Compound	Symmetry	Case	Functional	Remark	Result	expt.
monoclinic O$_{12}$P$_{4}$SnZn	C2/c, No. 15	-	DFT (r2SCAN)	-	bandgap (r2SCAN, SOC not included) 4.45 eV	-
Co8Ir2Pd9Sn	P4/mmm	double counting: fixed, bands: r2scan, kelvin: 600	r2SCAN+DMFT at 600 K with a fixed double counting, paramagnetic	-	DMFT bandgap E$_{g}$ in the PM phase 0.0 eV; largest long-time local moment (z component, paramagnetic DMFT) 1.31 μ_B; largest DMFT instantaneous on-site magnetic moment (z component) 1.77 μ_B	-
tetragonal Bi$_{2}$Ca$_{2}$SSr$_{2}$	I4/mmm, No. 139	electron transport	r2SCAN + spin-orbit coupling	The undoped crystal's own electrons and holes change the coefficient by 10 μV/K or more up to 10¹⁸ per cm³ at 900 K, and the second set's often at heavier doping and lower temperature too. Those values hang on the gap, and on giving electrons and holes the same relaxation time. r2SCAN usually makes a gap too narrow	Seebeck coefficient S at T = 300 K and doping concentration 1e+18 cm⁻³ -353 μV/K; Seebeck coefficient S at T = 300 K and doping concentration 1e+19 cm⁻³ -170 μV/K; Seebeck coefficient S at T = 300 K and doping concentration 1e+20 cm⁻³ -59 μV/K; Seebeck coefficient S at T = 300 K and doping concentration 1e+21 cm⁻³ -38 μV/K	-
rhombohedral H$_{3}$IS	R3m, No. 160	-	r2SCAN+rVV10	-	splitting of the top two valence bands 0.05 eV	-
cubic AgPtY$_{2}$	Fm$\bar{3}$m, No. 225	-	PET-OMAD-S (machine-learned potential)	-	lowest zone-center optical phonon frequency (negative if imaginary) 61.58 1/cm	-
trigonal Ca$_{5}$O$_{15}$Ta$_{4}$	P$\bar{3}$c1, No. 165	-	DFT (r2SCAN)	-	energy above the hull (EAH) 59 meV atom⁻¹; cohesive energy 6.81 eV atom⁻¹; D$_{calc}$ 6.39 g/cm^3; formation energy E$_{f}$ calculated with spin–orbit coupling (SOC) -3.271 eV atom⁻¹	-
hexagonal Al$_{5}$Ba$_{2}$InSr$_{3}$	P$\bar{6}$m2, No. 187	-	DFT (r2SCAN)	-	volume per atom 30.6 A^3/atom	-
tetragonal PtTa$_{5}$W$_{4}$	P4/mmm, No. 123	-	DFT (r2SCAN)	-	resistivity–mean free path product along the worst axis 20.0 ×10⁻¹⁶ Ω m²	-
tetragonal Al$_{3}$Rh$_{2}$Ti	P4/mmm, No. 123	under biaxial strain of +0.75% in the (001) plane	PET-OMat-S (machine-learned potential)	-	lowest zone-center optical phonon frequency (negative if imaginary) 106.7 1/cm	-
BaMg2P2O8	P-3	-1% biaxial strain in the (0001) plane	hybrid DFT (HSE06)	-	length of lattice vector a 5.280 Å; c 8.167 Å; D$_{calc}$ 3.166 g/cm^3; average nearest-neighbour interatomic distance 1.676 Å; shortest O nearest-neighbour distance 1.505 Å; distance from oxygen to the furthest atom in its first coordination sphere 1.540 Å	-
monoclinic Fr$_{2}$Po$_{3}$Sn	C2/m, No. 12	-	r2SCAN+rVV10	-	energy above the hull (EAH) 28 meV atom⁻¹; D$_{calc}$ 6.70 g/cm^3; formation energy E$_{f}$ calculated with spin–orbit coupling (SOC) -0.640 eV atom⁻¹	-
Ba6Y2W3O18	R-3m	at 300 K	DFT (r2SCAN)	-	50% quantile of the κ$_{L}$-weighted phonon frequency distribution 57 1/cm; 90% quantile of the κ$_{L}$-weighted phonon frequency distribution 288 1/cm	-
hexagonal MgNa$_{2}$Sn	P6$_{3}$/mmc, No. 194	-	DFT (r2SCAN)	-	formation energy from the elements -0.28 eV atom⁻¹	-
hexagonal AlCaCu$_{2}$	P6$_{3}$/mmc, No. 194	-	SCAN	-	DOS near E$_{F}$ (about ±0.2 eV) 0.410 states/eV per atom	-
ZnWO4	P2/c	-	MS2	-	formation energy from the elements -1.93 eV atom⁻¹	formation enthalpy = -2.129 eV/atom (sanmartinite, 298 K)
monoclinic Al$_{2}$GaN$_{3}$	Cm, No. 8	-	r2SCANh	-	electronic contribution to the dielectric constant 4.42; frequency of the lowest-lying optic mode at the zone centre 167 1/cm; maximum zone-center phonon frequency with LO-TO splitting 884 1/cm	-
Zr$_{5}$Te$_{4}$ (100) [I4/m]/lead titanate (100) [P4mm] stack	-	-	r2SCAN+rVV10 with HSE06 band edges	this method failed a lab check: a barrier's change between two metals on one substrate	Schottky barrier to the conduction band 0.306 eV; Schottky barrier to the valence band 2.55 eV	-
rhombohedral Os$_{3}$PdPtRu$_{5}$	R$\bar{3}$m, No. 166	(0001) surface	RPBE	relaxed again to a volume 8% larger than its try's	H adsorption energy (RPBE) -0.31 eV	-
MgPd4PtSb	P4/mmm	-	DFT (r2SCAN)	-	magnitude of the Pd quadrupole coupling constant 67.6 MHz; Pd NQR frequency ν$_{NQR}$ (highest line) 19.6 MHz; antimony electric field gradient (V$_{zz}$) -3.26 ×10²¹ V/m²; EFG asymmetry (Sb) 0.00; magnitude of the Sb quadrupole coupling constant 42.9 MHz; Sb NQR frequency ν$_{NQR}$ (highest line) 12.9 MHz	-
tetragonal GaTaV$_{2}$	P4/mmm, No. 123	-	DFT (r2SCAN)	-	total DOS at the Fermi energy calculated with SOC 0.32 per eV per atom	-
monoclinic BeBr$_{4}$KNa	P2$_{1}$/m, No. 11	-	r2SCAN+rVV10	-	volume per atom 27.8 A^3/atom	-
LaRh2NiGa4	R-3m	neutral Ga-on-Ni antisite, 32-atom cell	DFT (PBEsol)	-	DOS near E$_{F}$ (about ±0.4 eV) 0.501 states/eV per atom	-
MnMoN2	P63/mmc	-	DFT (r2SCAN)	-	volume per atom 10.0 A^3/atom	-
tetragonal Cd$_{3}$Mg$_{2}$SeTe$_{4}$	I4mm, No. 107	-	hybrid DFT (HSE06)	doubtful: the average over energy may be far from the value at the Fermi level itself, and can even change the other way	DOS near E$_{F}$ (about ±0.2 eV) 0.159 states/eV per atom	-
hafnium diboride (11$\bar{2}$0) [P6/mmm] on a HZO (101) [P$\bar{1}$] [baddeleyite (-101)] substrate	-	-	r2SCAN+rVV10	this method failed a lab check: work of separation	ideal work of separation (W$_{sep}$) 3.17 J m-2	-
tetragonal CuIn$_{3}$P$_{2}$Te$_{2}$	P$\bar{4}$m2, No. 115	copper-site vacancy (VCu), in the growth limit that most favours this defect	r2SCAN+rVV10 with HSE06 band edges	-	formation energy at the VBM for charge state 0 0.65 eV; formation energy at the VBM for charge state -1 0.69 eV	-
triclinic AsBMg$_{2}$Pd$_{6}$	P$\bar{1}$, No. 2	-	DFT (r2SCAN)	-	density of electronic states at ε$_{F}$ 0.34 per eV per atom	-
tetragonal Al$_{2}$Co$_{3}$	I4/mmm, No. 139	double counting: fixed, bands: pbesol, kelvin: 600	PBEsol+DMFT at 600 K with a fixed double counting	-	minimum of the magnetic-ion character at the VBM and at the CBM (DMFT, 0 if gapless or if the gap is set by a wide band) 0.00 %	-
monoclinic BMnNa$_{3}$O$_{7}$Si	P2$_{1}$/m, No. 11	-	r2SCAN+U	-	energy above the hull (EAH) 16 meV atom⁻¹; D$_{calc}$ 3.13 g/cm^3	-
orthorhombic Al$_{2}$CoFe	Imma, No. 74	-	DFT (r2SCAN)	-	formation energy from the elements -0.37 eV atom⁻¹	-
Fm-3m ScSe(100) on P6/mmm LaGa2(10-12)	-	-	r2SCAN+rVV10	-	ideal work of separation (W$_{sep}$) 1.27 J m-2; shortest interatomic distance across the interface 2.85 Å; contact potential difference Φ(film) − Φ(substrate) -1.03 eV	-
rhombohedral Rh$_{2}$S$_{3}$	R$\bar{3}$c, No. 167	-	DFT (r2SCAN)	-	rhodium phonon band centre 193 1/cm; sulfur phonon band centre 327 1/cm	-